Simulation summary

Within r2SCAN meta-GGA, Zr6RuTe2 (space group P-62m) is found to have a bulk modulus B<sub>0</sub> of 121 GPa.

Cs4K2Rb2Se3S (space group Fmm2) was studied in HISS, where its calculated E<sub>gap</sub> equals 3.00 eV.

Cu<sub>2</sub>Ni<sub>9</sub>Co (space group P4/mmm) was studied in r2SCAN meta-GGA (remark: metallic, and in good metals electrons carry most of the heat), where its K/μ equals 2.27, its longitudinal wave speed c<sub>L</sub> equals 5.99 km s⁻¹, its transverse acoustic velocity equals 3.16 km s⁻¹, its Debye velocity equals 3.53 km s⁻¹, its θ<sub>D</sub> equals 478 K and its minimum lattice thermal conductivity equals 1.4 W m⁻¹ K⁻¹.

Within r2SCAN+rVV10, La6AlSe5 (space group C2/m) is found to have a reflectance at a wavelength of 450 nm of 21 %, a reflectance at a wavelength of 550 nm of 30 %, a reflectance at a wavelength of 633 nm of 29 % and a reflectance at a wavelength of 650 nm of 30 %.

HfSe<sub>2</sub>O<sub>6</sub> (space group R3) was studied in r2SCAN+rVV10, where its Hf 5d electron count per atom (filled states) equals 1.7, its Hf 5d-band center vs. VBM (occupied states) equals -3.92 eV, its Se 4p electron count per atom (filled states) equals 2.1, its Se 4p-band center vs. VBM (occupied states) equals -5.07 eV, its O 2p electron count per atom (filled states) equals 4.9 and its O 2p-band center vs. VBM (occupied states) equals -2.87 eV.

Within r2SCAN meta-GGA, Ru<sub>3</sub>V<sub>2</sub>Si<sub>2</sub> (space group R3m) is found to have an avg. Bader vol. (V) of 9.6 Å^3, an avg. Bader vol. (Ru) of 17.1 Å^3 and an avg. Bader vol. (Si) of 13.4 Å^3.

Within r2SCAN shifted to the HSE06 gap, Mo<sub>4</sub>GaTe<sub>4</sub>Se<sub>4</sub> (space group F-43m) is found to have a direct-transition absorption coefficient α(589 nm) of 5.5 per μm and a η<sub>max</sub> of an ideal 0.5 μm thick solar cell (direct transitions only) of 21.4 %.

K5Br4F (space group I4/mmm) was studied in r2SCAN + spin-orbit coupling, where its r2SCAN+SOC band gap equals 4.58 eV.